Simulation summary

Within r²SCAN, MgMnPdAu [F-43m] is found to have a formation energy of -0.53 eV/atom. NiPdCu₄ [P4/mmm] was studied in r²SCAN, where its colour CIELAB (L*) equals 84, its colour CIELAB (a*) equals 0.00, its colour CIELAB (b*) equals 4 and its colour CIELAB (C*) equals 4. Within r²SCAN, Pd₆Zn₅Al [Immm] is found to have a field gradient Vzz (Al) of -0.95 ×10²¹ V/m², a field gradient's asymmetry (Al) of 0.10, a quadrupole coupling size (Al) of 3.36 MHz and a highest NQR line (Al) of 1.01 MHz. Within r²SCAN, perovskite ZnGeO₃ [Pnma] is found to have a quadrupole coupling size (Ge) of 15.7 MHz and a highest NQR line (Ge) of 2.42 MHz. Within r2SCAN with HSE06 band edges, Li incorporated on the Mg sublattice in MgBeO₂ [Pna2₁] (remark: further charges may be stable) is found to have a transition level above valence band (0/-1) of 1.84 eV and a transition level below conduction band (0/-1) of 4.71 eV. Within r2SCAN with HSE06 band edges, a vacancy on the B sublattice in Ba₃Al(BO₃)₃ [R-3] is found to have a zero phonon line (hole capture at charge -2) of 3.42 eV, a relaxation energy (hole capture at charge -2) of 2.57 eV, a mean phonon energy (hole capture at charge -2) of 17 meV, a lower bound on the Huang Rhys factor (hole capture at charge -2) of 153.7 and a classical barrier to nonradiative capture (hole capture at charge -2) of 0.07 eV. Within HSE06 + SOC, Al₆Ge₅ [R-3c] is found to have a undoped carriers of each sign (600 K) of 4.1e+16 per cm³ and a undoped carriers of each sign (900 K) of 1.1e+18 per cm³. Ni₈Ga₂Sb [C2/m] was studied in r²SCAN, where its states at the Fermi level equals 0.81 per eV per atom. Pb2O3 [P21/c] was studied in PBE, where its formation energy equals -0.94 eV/atom. In experiments on it, the formation enthalpy is -491.7 kJ/mol, or -1.019 eV/atom (298 K). Within HSE12, FePd₃Ni₂ [P2/m] (remark: doubtful: it relaxed to a cell whose proportions differ from the given one's by over 8%) is found to have a calculated band gap of 0.00 eV. Within r²SCAN, NbCrMnAl [F-43m] is found to have a bulk over shear modulus of 1.63, a longitudinal sound speed of 6.87 km/s, a transverse sound speed of 3.99 km/s, a mean sound speed of 4.43 km/s, a Debye temperature of 548 K and a minimum lattice thermal conductivity of 1.4 W/(m K). Within PBEsol+DMFT, β-Nb2N [P-31m] is found to have a largest lasting moment of a d shell in the paramagnet of 0.022 μB, a largest instantaneous moment of a d shell of 1.676 μB and a mass enhancement of the quasiparticles of 1.096.